DFT results

CaMg2Bi2 (P-3m1, No. 164), missing Mg atom, in the growth that favours it most
functional: r²SCAN+rVV10 with HSE06 band edges
defect formation energy E^f for a mid-gap Fermi level: 0.45 eV

kesterite-type copper zinc germanium sulfide
functional: r2SCAN
absolute value of the nuclear quadrupole coupling constant of germanium: 0.454 MHz
highest nuclear quadrupole resonance frequency of germanium: 0.076 MHz
EFG Vzz (S): 12.4 ×10²¹ V/m²
sulfur electric field gradient (EFG) asymmetry parameter: 0.25
absolute value of the nuclear quadrupole coupling constant of sulfur: 20.8 MHz
highest nuclear quadrupole resonance frequency of sulfur: 10.5 MHz